Calculated properties

r2SCAN meta-GGA run on LuTiTaO6 in P21/c, (031) surface finished: surface energy γ = 1.33 J/m2
r2SCAN meta-GGA run on monoclinic lanthanum gadolinium oxide La13Gd3O24 in C2, T = 600 K finished: phonon thermal conductivity along the a axis = 3.1 W/m-K, lattice thermal conductivity along the b axis = 3.2 W/m-K, κL along c = 3.1 W/m-K
r2SCAN + spin-orbit coupling run on Cs3TaSe4 in Pnma finished: spin splitting of the valence band = 0.00 meV, linear-in-k valence-band spin-splitting parameter = 0.00 eV Å, SOC-induced conduction-band spin splitting = 0.00 meV, spin-splitting strength α in the conduction band = 0.00 eV Å
HSE06 hybrid DFT run on monoclinic Co3NiS4Se4 in C2/m (remark: doubtful: it includes the strain energy of another functional's geometry) finished: ΔEf = -0.28 eV/atom